With HSE06, we obtain for B$_{2}$MoNb in Amm2, no. 38 a unit-cell volume of 85.41 Å³, a number of formula units Z of 2 and a volume per atom of 10.68 Å³.

Calculations on MnNbTi in Imma, no. 74 with r2SCAN yield a unit-cell volume (Z = 4) of 195.1 Å³.

Calculations on Ca$_{2}$O$_{5}$Te in C2/c, no. 15 with SevenNet-0 (machine-learned potential) yield a unit-cell volume of 424.6 Å³, a number of formula units Z of 4 and a volume per atom of 13.27 Å³.

With r2SCAN, we obtain for Ir$_{2}$NbTaY in I$\bar{4}$m2, no. 119 a unit-cell volume of 204.4 Å³ and a number of atoms in the cell of 10.

Calculations on In$_{2}$Pb$_{2}$Po$_{2}$S$_{3}$ in P$\bar{3}$m1, no. 164 with r2SCAN+rVV10 yield a unit-cell volume of 255.0 Å³, a number of atoms in the cell of 9 and a volume per atom of 28.34 Å³.

Calculations on CrFeNi$_{2}$ in P4mm, no. 99 with r2SCAN (remark: doubtful) yield a unit-cell volume of 43.73 Å³, a number of formula units Z of 1 and a volume per atom of 10.93 Å³.

With r2SCAN, we obtain for ordered Ba$_{0.5}$Ca$_{0.5}$Ag$_{5}$ in Pmmm, no. 47 a unit-cell volume of 260.3 Å³ and a number of atoms in the cell of 12.

With r2SCAN, we obtain for Co$_{2}$Pd$_{2}$Re in I4/mmm, no. 139 a unit-cell volume of 134.2 Å³ and a number of formula units Z of 2.

With rev-vdW-DF2, we obtain for CuGaSe$_{2}$ in P3m1, no. 156 a unit-cell volume (Z = 1) of 92.46 Å³.

Calculations on Ag$_{2}$O$_{4}$PRb in I$\bar{4}$2m, no. 121 with r2SCAN yield a unit-cell volume of 239.2 Å³ and a number of atoms in the cell of 16.

With PET-OMat-S (machine-learned potential), we obtain for CdMn$_{2}$O$_{6}$Sn in P$\bar{3}$m1, no. 164 a unit-cell volume (10 atoms) of 124.9 Å³.

With r2SCAN, we obtain for Hf3CoIrCuAl3 in P-6 a unit-cell volume (9 atoms) of 145.0 Å³.

Calculations on defect chalcopyrite Al$_{2}$CdTe$_{4}$ with LDA yield a unit-cell volume (Z = 2) of 431.8 Å³.

With r2SCAN, we obtain for La2Rh4Bi3Sb in P-4m2 a unit-cell volume (Z = 1) of 231.7 Å³ and a volume per atom of 23.17 Å³.

Calculations on Mo3ReS8 in Pm with PBE+D3(BJ) yield a unit-cell volume of 205.4 Å³, a number of formula units Z of 1 and a volume per atom of 17.12 Å³.

With SevenNet-l3i5 (machine-learned potential), we obtain for CuS$_{3}$ScSn in P2$_{1}$/m, no. 11 a unit-cell volume of 239.6 Å³ and a number of formula units Z of 2.